Formula, Symmetry, Case, lab value, Functional, Remark, Result
rhombohedral silver chloride (AgCl), "R3m, no. 160", -, AgCl (Fm-3m): electron mass 0.41 m_e (polaron), HLE17, -, me* 0.43 m0
In3AsP2, Cc, -, -, hybrid DFT (HSE06), -, calculated minimum direct energy gap 1.00 eV
Cmcm BaPd(010) on R-3m MgCN2(01-12), -, -, -, r2SCAN+rVV10 with HSE06 band edges, this method failed a lab check: a barrier's change between two metals on one substrate, Ec − EF at the interface 1.20 eV; EF − Ev at the interface 3.83 eV
tetragonal BaSr2CaSb2O, "I4mm, no. 107", at T = 600 K, -, r2SCAN+rVV10, -, median speed of the phonons responsible for heat conduction along the hardest heat-flow direction 1.7 km/s; median lifetime of phonons carrying heat along the worst-conducting direction 12 ps
β1-PdZn(001) surface, -, terminated by Zn over Pd, -, DFT (r2SCAN), -, WF 3.8 eV
L21 Fe2TiGa, -, -, -, r2SCAN + SOC, -, μ_orb of Fe (spins ∥ a) 0.081 μ_B; μ_orb of Ti (spins ∥ a) -0.018 μ_B; μ_orb of Ga (spins ∥ a) 0.002 μ_B
monoclinic BiCuRuO5, "C2/c, no. 15", -, -, DFT (r2SCAN), -, theoretical density 7.20 g/cc
tetragonal Mn2RhIr, "I4/mmm, no. 139", -, -, DFT (r2SCAN), -, Drude plasma frequency 4.78 eV; RMS Fermi velocity 4.32 ×10⁵ m/s; λ × ρ0 9.80 ×10⁻¹⁶ Ω m²; plasma frequency along the direction where it is lowest 3.76 eV; largest principal value of ωp 5.22 eV; ρλ product along the best axis 8.36 ×10⁻¹⁶ Ω m²
Mg2Cd4S3Se3, P3m1, -, -, DFT (r2SCAN), -, unit-cell parameter a 4.208 Å; c lattice constant 20.51 Å; theoretical density 4.390 g/cc; mean nearest-neighbor separation 2.544 Å; minimum first-shell distance around S 2.453 Å; longest center-to-vertex distance in the S coordination polyhedron 2.560 Å
tetragonal Cu2InAlTe4, "I-4, no. 82", "Fe at the Cu position, direct coordinates 0 0.5 0.25, Wyckoff symbol 2c", -, r2SCAN+rVV10 with HSE06 band edges, -, unpaired electron number in the q = +1 state 4; unpaired electron number in the q = 0 state 3
hexagonal Hf6PtBi2, "P-62m, no. 189", -, -, DFT (r2SCAN), -, V/N 22 A^3/atom
rhombohedral Y4Ru2Au, "R-3m, no. 166", -, -, DFT (r2SCAN), -, stiffness coefficient c11 128 GPa; stiffness coefficient c12 70.8 GPa; stiffness coefficient c13 73.7 GPa; stiffness coefficient c33 118 GPa; stiffness coefficient c44 44.9 GPa; stiffness coefficient c14 14.4 GPa